Computed values

[DFT-HSE06] trigonal Br6NaNpPb in P-31c, No. 163: calculated band gap = 3.6 eV
[r²SCANh] trigonal dysprosium oxysulfide (Dy2O2S) in P-3m1, No. 164 (remark: 4f levels left out): calculated band gap = 4.0 eV
[DFT-HSE06] orthorhombic PtSSi in Pca2_1, No. 29: calculated band gap = 1.8 eV
[DFT-HSE06] Y2Se2Te in Immm, on the lattice of Sc2Se2Te: calculated band gap = 1.3 eV
[DFT-HSE06] trigonal Br6InNaZr in P-31c, No. 163: calculated band gap = 2.2 eV
[DFT-PBEsol] orthorhombic BiCuS4Zr in Imma, No. 74, at 0.5 gigapascals (remark: doubtful: the gap is so narrow that the bands may be crossed or inverted): calculated band gap = 0.1 eV
[DFT-HSE06] monoclinic Ga2InN2Sb in Cm, No. 8: calculated band gap = 0.0 eV
[DFT-HSE06] monoclinic Fr2O7Pu2 in C2/m, No. 12: calculated band gap = 2.3 eV
[DFT-PBEsol] orthorhombic AlCd2 in Cmmm, No. 65, lattice parameters set to Zn2Al values: calculated band gap = 0.0 eV
[DFT-HSE06] GaTi4N3 in P63/mmc: calculated band gap = 0.0 eV
[r²SCAN+rVV10] trigonal CaMgTe2 in P3m1, No. 156: calculated band gap = 2.3 eV
[DFT-r2SCAN] SSeSn, two-dimensional structure: calculated band gap = 1.2 eV
[DFT-HSE06] tetragonal BaInN in P4/nmm, No. 129: calculated band gap = 0.0 eV
[DFT-r2SCAN] TiTaN in P3m1: calculated band gap = 0.0 eV
[DFT-HSE06] orthorhombic Br3CdTl(001) surface in Pnma, No. 62, film thickness 7.6 Å: calculated band gap = 4.3 eV
[DFT (LDA)] orthorhombic carbon diselenide (CSe2) in Pbcn, No. 60, at 2 gigapascals: calculated band gap = 1.1 eV